cubic Rh2HfAl in Fm-3m
functional: r²SCAN
net spin moment with SOC: 0.00 μB per formula unit

monoclinic Ti6TaSn3 in P21/m
functional: r²SCAN
net spin moment with SOC: 0.58 μB per formula unit

orthorhombic La5Sn2Si2 in Cmce
functional: r²SCAN
net spin moment with SOC: 1.03 μB per formula unit

monoclinic Tl3Br7F in Cm
functional: r2SCAN+rVV10
net spin moment with SOC: 0.90 μB per formula unit

Sr6Sb2AsSe in P21/c
functional: r2SCAN+rVV10
net spin moment with SOC: 0.97 μB per formula unit

orthorhombic Ni2Ta11Se8 in Pnnm
functional: r²SCAN
net spin moment with SOC: 0.34 μB per formula unit

rhombohedral HfNb3(PO4)6 in R3
functional: r²SCAN
net spin moment with SOC: 0.99 μB per formula unit

tetragonal YTi4Ir5 in P4/mmm
functional: r²SCAN
net spin moment with SOC: 0.62 μB per formula unit

PbRh3O6 in Cmmm
functional: r²SCAN
net spin moment with SOC: 0.27 μB per formula unit

tetragonal La2NbIr4Si3 in P-4m2
functional: r²SCAN
net spin moment with SOC: 0.00 μB per formula unit

orthorhombic Zr2Au3Zn5 in Cmc21
functional: r²SCAN
net spin moment with SOC: 0.37 μB per formula unit

hexagonal Hf5Al3 in P63/mcm
functional: r²SCAN
net spin moment with SOC: 0.35 μB per formula unit

tetragonal La5Pt2Sn in I4/mcm
functional: r²SCAN
net spin moment with SOC: 0.61 μB per formula unit

triclinic Mn5W(PO4)6 in P1
functional: r2SCAN+U
net spin moment with SOC: 3.00 μB per formula unit

hexagonal La6CoTe2 in P-62m
functional: r2SCAN+rVV10
net spin moment with SOC: 0.23 μB per formula unit

orthorhombic CsUTe6 in Pnma
functional: r2SCAN+rVV10
net spin moment with SOC: 1.91 μB per formula unit

monoclinic MgPd8Pt2 in C2/m
functional: r²SCAN
net spin moment with SOC: 0.00 μB per formula unit

Sc5IrIn4 in P4/mmm
functional: r²SCAN
net spin moment with SOC: 0.49 μB per formula unit

cubic Ba2Sr6Au in Fm-3m
functional: r²SCAN
net spin moment with SOC: 0.36 μB per formula unit

orthorhombic Ti3NbSn2 in Cmmm
functional: r²SCAN
net spin moment with SOC: 0.77 μB per formula unit

hexagonal Sc6PtBi2 in P-62m
functional: r²SCAN
net spin moment with SOC: 4.22 μB per formula unit

rhombohedral Am7O12 in R-3
functional: r²SCAN
net spin moment with SOC: 37.84 μB per formula unit

tetragonal Ni12CuSn3 in P4/mmm
functional: r²SCAN
net spin moment with SOC: 2.87 μB per formula unit

Rb6PbF12 in R-3
functional: r²SCAN
net spin moment with SOC: 2.00 μB per formula unit